When monoclinic GaNi<sub>6</sub>V<sub>3</sub> in P2<sub>1</sub>/m, monoclinic is calculated with r2SCAN, the total magnetic moment per atom is 0.0 μB/atom.
We ran r2SCAN with hybrid band edges on the Ge<sub>7</sub>Sn–a-Ta<sub>0.6</sub>Hf<sub>0.4</sub>O<sub>2.3</sub> interface (remark: a learned potential made the glass; this method failed its lab check) and found that its conduction band offset (barrier for electrons) is 2.218 eV and its valence band offset (barrier for holes) is 3.394 eV.
We ran r2SCAN with HSE06 band edges on the oxygen vacancy (Vac<sub>O</sub>) in orthorhombic VCa<sub>2</sub>O<sub>4</sub>Cl in Pbcm, orthorhombic (site 8e at 0.46 0.23 0.62) (remark: further charges may be stable) and found that its 0–0 transition energy for hole capture starting from charge state +1 is 2.59 eV, its structural relaxation energy after a defect of charge +1 captures a hole is 1.15 eV, its mean phonon energy ħω for hole capture at q = +1 is 66 meV, its lower bound on the Huang–Rhys factor S for hole capture in charge state +1 is 17.5, its classical energy barrier for hole capture by multiphonon emission at charge +1 is 0.46 eV and its E<sub>em</sub> (radiative h⁺ capture, initial charge +1) is 1.45 eV.
When a boron–silicon defect pair (B<sub>Si</sub>–Si<sub>Hf</sub>) in zircon-type hafnium silicate is calculated with HSE06 (remark: the host may rearrange around B_Si–Si_Hf(+2)), the pairing energy for B<sub>Si</sub><sup>•</sup> + Si<sub>Hf</sub><sup>•</sup> -> (B<sub>Si</sub>-Si<sub>Hf</sub>)<sup>••</sup> (isolated defects minus complex) is 1.19 eV.
We ran r2SCAN on monoclinic Pt<sub>2</sub>CuS<sub>4</sub> in P2/m, monoclinic (at 300 K) and found that its cubic-to-harmonic force ratio in percent at classical thermal displacements is 14, its Γ<sub>4ph</sub> as a percentage of Γ<sub>total</sub> for heat-carrying phonons is 11 and its off-diagonal contribution to lattice thermal conductivity in percent is 1.
We ran r2SCAN+rVV10 on the 121Sb Mössbauer spectrum of hexagonal PdCa<sub>6</sub>Sb<sub>2</sub> in P-62m, hexagonal and found that its δ<sub>IS</sub> (Sb, rel. to InSb) is 1.43 mm/s, its electric quadrupole interaction parameter eQV_zz for antimony is 0.19 mm/s, its EFG V<sub>zz</sub> (Sb) is -0.44 ×10²¹ V/m² and its Sb-site field-gradient asymmetry parameter is 0.00.
We ran r2SCAN on hexagonal NiZrP in P-6m2, hexagonal and found that its electronic density of states at the Fermi level N(E<sub>F</sub>) is 0.60 per eV per atom.
When cubic AgRhYLa in F-43m, cubic is calculated with r2SCAN, the G-modulus is 16.4 GPa, the elastic modulus is 46.0 GPa, the Poisson's ratio is 0.41, the ρ<sub>calc</sub> is 7.75 g/cm^3, the B is 81.5 GPa and the A^U is 1.3.